Simulation summary

Q: What does r2SCAN meta-GGA give for W₇Mo₂Ge (P4/nmm)?
A: The total magnetic moment per formula unit is 0.00 μB.

Task: estimate the TASK result for MoCo₃Pt₄ (I4/mmm) (remark: doubtful; another spin order may be lower).
Answer: total magnetic moment per formula unit 6.26 μB

Task: estimate the r2SCAN meta-GGA result for KNaPtAs₂ (P2₁/c).
Answer: total magnetic moment per formula unit 0.00 μB

Q: What does r2SCAN meta-GGA give for MgPtBi (F-43m)?
A: The total magnetic moment per formula unit is 0.00 μB.

Q: What does r2SCAN meta-GGA give for CrVO4-type InPO4 (Cmcm)?
A: The total magnetic moment per formula unit is 0.00 μB.

Q: What does r2SCAN meta-GGA give for Hf₃V₂Ga₆ (Pmmn)?
A: The total magnetic moment per formula unit is 0.00 μB.

Task: estimate the DFT (PBE) result for Th₂Os₂I (P6̄m2).
Answer: total magnetic moment per formula unit 0.00 μB

Q: What does HSE06 hybrid DFT give for Pt₂Ni (I4/mmm)?
A: The total magnetic moment per formula unit is 1.74 μB.

Task: estimate the r2SCAN meta-GGA result for Hf3S4 (Cmmm).
Answer: total magnetic moment per formula unit 0.00 μB

Task: estimate the MS2 result for LiCoPO₄ (I4̄) (remark: another spin order may be lower).
Answer: total magnetic moment per formula unit 3.00 μB

Task: estimate the r2SCAN+rVV10 result for Tc₃O₈F₅ (P1̄).
Answer: total magnetic moment per formula unit 0.00 μB

Task: estimate the r2SCAN meta-GGA result for BaCu2Se2 (Pnma).
Answer: total magnetic moment per formula unit 0.00 μB

Task: estimate the r2SCAN+rVV10 result for Cu2GaCl6 (P-1).
Answer: total magnetic moment per formula unit 0.00 μB

Task: estimate the optB86b-vdW result for Li₂PdPt (R3̄m).
Answer: total magnetic moment per formula unit 0.00 μB

Task: estimate the SCAN result for VCrFe₄ (F4̄3m) (remark: doubtful; another spin order may be lower).
Answer: total magnetic moment per formula unit 11.34 μB

Q: What does r2SCAN meta-GGA give for Zr₂(BO₄)(AsO₄) (I4̄m2)?
A: The total magnetic moment per formula unit is 0.00 μB.

Q: What does r2SCAN meta-GGA give for ThB6 (Pm-3m)?
A: The total magnetic moment per formula unit is 0.00 μB.

Task: estimate the optB86b-vdW result for 6R-TaS₂.
Answer: total magnetic moment per formula unit 0.00 μB

Task: estimate the r2SCAN meta-GGA result for Ra₂Zr₆N₉ (P2₁/c).
Answer: total magnetic moment per formula unit 0.00 μB

Q: What does r2SCAN meta-GGA give for AlGe14P (Pm)?
A: The total magnetic moment per formula unit is 0.00 μB.

Q: What does DFT (PBE) give for Li₅Sr₂Ni₂N₄ (I4/mmm)?
A: The total magnetic moment per formula unit is 0.00 μB.

Q: What does HSE06+D3 give for TlCd2InO2(OH)4F2 (P1)?
A: The total magnetic moment per formula unit is 0.00 μB.

Task: estimate the r2SCAN meta-GGA result for Sr₂V₃O₈ (C2/m).
Answer: total magnetic moment per formula unit 3.00 μB

Q: What does r2SCAN meta-GGA give for Ta₄V₉ (R3̄m)?
A: The total magnetic moment per formula unit is 1.00 μB.

Q: What does r2SCAN meta-GGA give for BaRh₂Ge₂As₄ (Pc)?
A: The total magnetic moment per formula unit is 0.00 μB.

Q: What does PBE+U give for FeVO₄ (Cmcm) (remark: not the ground state)?
A: The total magnetic moment per formula unit is 5.00 μB.

Task: estimate the r2SCAN meta-GGA result for Ag₂NiGe₂O₆ (Fdd2) (remark: another spin order may be lower).
Answer: total magnetic moment per formula unit 2.00 μB

Task: estimate the r2SCAN+U result for FeAsO₄ (P3₁21).
Answer: total magnetic moment per formula unit 0.00 μB

Q: What does r2SCAN meta-GGA give for Hf2InC MAX phase (P63/mmc)?
A: The total magnetic moment per formula unit is 0.00 μB.

Task: estimate the AM05 result for Co2PtPd (P4/mmm).
Answer: total magnetic moment per formula unit 4.42 μB

Q: What does r2SCAN+rVV10 give for Pb₁₅TcO₁₆ (P4mm) (remark: the magnetic order is undecided)?
A: The total magnetic moment per formula unit is 3.00 μB.

Q: What does r2SCAN meta-GGA give for PdPt₂Ag₁₂Au₂₁ (P3̄m1)?
A: The total magnetic moment per formula unit is 0.00 μB.